Computed values

Task: estimate the DFT-PBEsol result for Ir3InAl2 in P4/mmm.
Answer: volume of the unit cell 86.69 Å³ and number of atoms in the cell 6

Q: What does DFT-r2SCAN give for α-Y?
A: The unit cell volume (2 atoms) is 66.94 Å³ and the volume per atom is 33.47 Å³.

Q: What does MACE-MPA-0 (machine-learned potential) give for Nb3TiCN2 in Immm?
A: The unit cell volume is 166.4 Å³, the number of formula units Z is 2 and the volume per atom is 11.89 Å³.

Q: What does DFT (LDA) give for Pt2CuZn in Fm-3m?
A: The unit-cell volume (Z = 4) is 211.9 Å³.

Q: What does WC give for zinc-blende ZnS?
A: The unit cell volume is 153.4 Å³ and the number of atoms in the cell is 8.

Q: What does DFT-HSE06 give for TiCoCuIn in F-43m?
A: The unit cell volume (16 atoms) is 227.2 Å³.

Task: estimate the r2SCAN+rVV10 result for Zr2Te4O11Br2 in P-1.
Answer: volume of the conventional unit cell 662.0 Å³ and number of atoms in the cell 38

Task: estimate the rigid-ion Morse (force field) result for TiGeO4 in I-4m2.
Answer: volume of the conventional unit cell (Z = 2) 129.5 Å³